Simulation summary

At the DFT-r2SCAN level, Na3VO4·3H2O (space group R3) shows an elastic tensor component C11 of 77.4 GPa, an elastic tensor component C12 of 27.1 GPa, an elastic tensor component C13 of 30.0 GPa, an elastic tensor component C33 of 95.8 GPa, an elastic tensor component C44 of 28.4 GPa and an elastic tensor component C14 of 1.9 GPa.
According to DFT-r2SCAN, YbGaAl (space group P63/mmc) has an elastic tensor component C11 of 161 GPa, an elastic tensor component C12 of 36.0 GPa, an elastic tensor component C13 of 38.0 GPa, an elastic tensor component C33 of 63.1 GPa and an elastic tensor component C44 of 67.9 GPa.
According to DFT-r2SCAN, La3AlVS7 (space group P63) has an elastic tensor component C11 of 108 GPa, an elastic tensor component C12 of 33.5 GPa, an elastic tensor component C13 of 48.5 GPa, an elastic tensor component C33 of 65.8 GPa and an elastic tensor component C44 of 38.5 GPa.
According to DFT-r2SCAN, Ca2AgSi3 (space group Fddd) has an elastic tensor component C44 of 33.1 GPa, an elastic tensor component C55 of 33.9 GPa and an elastic tensor component C66 of 69.1 GPa.
According to r2SCAN+U, γ-LiV2O5 has an elastic tensor component C44 of 18.5 GPa, an elastic tensor component C55 of 39.4 GPa and an elastic tensor component C66 of 52.3 GPa.
At the DFT-r2SCAN level, K2EuNb5O15 (space group Pbam) shows an elastic tensor component C44 of 71.3 GPa, an elastic tensor component C55 of 69.9 GPa and an elastic tensor component C66 of 89.1 GPa.
At the DFT-r2SCAN level, Y2Co (space group C2/m) shows an elastic tensor component C46 of -2.3 GPa.
At the DFT-r2SCAN level, MnRuRhZn (space group F-43m) shows an elastic tensor component C11 of 280 GPa, an elastic tensor component C12 of 159 GPa and an elastic tensor component C44 of 139 GPa.
According to DFT-r2SCAN, Ca2MnGe2 (space group C2/m) has an elastic tensor component C44 of 43.8 GPa, an elastic tensor component C55 of 48.5 GPa, an elastic tensor component C66 of 48.7 GPa, an elastic tensor component C15 of -3.2 GPa, an elastic tensor component C25 of 4.3 GPa and an elastic tensor component C35 of -4.2 GPa.
According to DFT-r2SCAN, TiCrRhZn (space group F-43m) has an elastic tensor component C11 of 238 GPa, an elastic tensor component C12 of 128 GPa and an elastic tensor component C44 of 115 GPa.
According to DFT-r2SCAN, MnPt12Zn3 (space group P4/mmm) has an elastic tensor component C11 of 308 GPa, an elastic tensor component C12 of 194 GPa, an elastic tensor component C13 of 197 GPa, an elastic tensor component C33 of 305 GPa, an elastic tensor component C44 of 103 GPa and an elastic tensor component C66 of 103 GPa.
At the r2SCAN+U level, Zr2MoO6 (space group P-1) shows an elastic tensor component C24 of -2.7 GPa, an elastic tensor component C25 of -5.3 GPa, an elastic tensor component C26 of -9.1 GPa, an elastic tensor component C34 of 41.8 GPa, an elastic tensor component C35 of 11.7 GPa and an elastic tensor component C36 of 2.3 GPa.